Simulation summary

Formula, Symmetry, Functional, Remark, Result
Gd5Pd2Bi, I4/mcm, r2SCAN meta-GGA, -, volume of the conventional unit cell 867.5 Å³; number of formula units Z 4
triclinic K2HgZn2Br6, P-1, r2SCAN+rVV10, -, volume of the conventional unit cell (11 atoms) 357.1 Å³
Ag3Sb, Pmmn, r2SCAN meta-GGA, -, volume of the conventional unit cell 155.7 Å³; number of formula units Z 2
hexagonal ScNiGe, P-62m, SevenNet-0 (machine-learned potential), -, volume of the conventional unit cell (Z = 3) 140.5 Å³
tetragonal Ac2PuN4, I4/mmm, r2SCAN meta-GGA, -, volume of the conventional unit cell 240.8 Å³; number of formula units Z 2; volume per atom 17.20 Å³
cubic BiCr6SbO12, F-43m, PBE+U, -, volume of the conventional unit cell (Z = 4) 984.8 Å³
Cs2Se, Fdd2, PET-OMat-S (machine-learned potential), -, volume of the conventional unit cell (Z = 8) 1218 Å³
trigonal ThTe2 (thorium ditelluride), P-3m1, r2SCAN+rVV10, -, volume of the conventional unit cell (3 atoms) 120.1 Å³; volume per atom 40.02 Å³
monoclinic BaF4, P2_1/m, r2SCAN meta-GGA, -, volume of the conventional unit cell (Z = 2) 140.5 Å³
Mo2SSe3, P-6m2, GFN1-xTB (tight binding), doubtful: it relaxed to a cell whose proportions differ from the given one's by over 8%, volume of the conventional unit cell 235.3 Å³; number of formula units Z 2; volume per atom 19.60 Å³
tetragonal NaLaZr2O6, P4/mmm, DFT (PBEsol), -, volume of the conventional unit cell (Z = 1) 138.0 Å³
NaLiLa6Co4Zn2B4, P4mm, r2SCAN+rVV10, -, volume of the conventional unit cell (18 atoms) 373.3 Å³
rhombohedral In4BP2As3, R3m, r2SCAN meta-GGA, -, "volume of the conventional unit cell (hexagonal axes, 30 atoms) 736.4 Å³; volume per atom 24.55 Å³"
HgZn3Te4, Amm2, HSE06 hybrid DFT, -, volume of the conventional unit cell 488.6 Å³; number of formula units Z 2
tetragonal LiGaSe2 (lithium gallium selenide), P-4m2, optB88-vdW, -, volume of the conventional unit cell (4 atoms) 93.64 Å³; volume per atom 23.41 Å³
vacancy-ordered double perovskite cesium hexachloroplatinate, -, r2SCAN+SOC, -, volume of the conventional unit cell 1105 Å³; number of formula units Z 4; volume per atom 30.71 Å³
orthorhombic ScSbS3, Pnma, r2SCAN meta-GGA, -, volume of the conventional unit cell 473.4 Å³; number of formula units Z 4
Ca3SeC3, Cmmm, PET-MAD-S 1.6+D3(BJ) (machine-learned potential), -, volume of the conventional unit cell (Z = 2) 289.2 Å³
TiAl2, Cmmm, r2SCAN meta-GGA, -, volume of the conventional unit cell 188.5 Å³; number of atoms in the cell 12; volume per atom 15.71 Å³
monoclinic InSbS2Se, P2_1/m, PET-OMat-S+D3(BJ) (machine-learned potential), -, volume of the conventional unit cell 253.7 Å³; number of atoms in the cell 10
hexagonal Ti5Zr, P-62m, r2SCAN meta-GGA, -, volume of the conventional unit cell (Z = 1) 110.1 Å³
cubic ZrPdCuIn, F-43m, PET-OMat-S (machine-learned potential), -, volume of the conventional unit cell 279.0 Å³; number of atoms in the cell 16
Th4Rh7Ge6, Im-3m, r2SCAN meta-GGA, -, volume of the conventional unit cell (34 atoms) 632.1 Å³
orthorhombic Sc6Ni2Ag, Immm, r2SCAN meta-GGA, -, volume of the conventional unit cell (36 atoms) 715.0 Å³
L10 FeNi, P4/mmm, DFT (PBE), -, volume of the conventional unit cell 22.92 Å³; number of atoms in the cell 2
ZrCoRu2C, P4/mmm, r2SCAN meta-GGA, -, volume of the conventional unit cell (5 atoms) 64.20 Å³
Na3Mn2Cl8, C2/m, r2SCAN+U+rVV10, -, volume of the conventional unit cell 600.1 Å³; number of atoms in the cell 26
cubic aluminum antimonide, -, PET-OMAD-S (machine-learned potential), -, volume of the conventional unit cell 233.2 Å³; number of formula units Z 4; volume per atom 29.15 Å³
rhombohedral AuRhS2, R-3m, DFT (PBEsol), -, volume of the conventional unit cell (hexagonal axes) 222.1 Å³; number of formula units Z 3
rhombohedral Ca2Mg3Au, R-3m, r2SCAN meta-GGA, -, "volume of the conventional unit cell (hexagonal axes, Z = 3) 450.7 Å³; volume per atom 25.04 Å³"
orthorhombic LuNiC2, Amm2, PBE0, -, volume of the conventional unit cell 91.76 Å³; number of atoms in the cell 8
orthorhombic Ca2Ir5B4, Fmmm, DFT (PBE), -, volume of the conventional unit cell (44 atoms) 617.8 Å³; volume per atom 14.04 Å³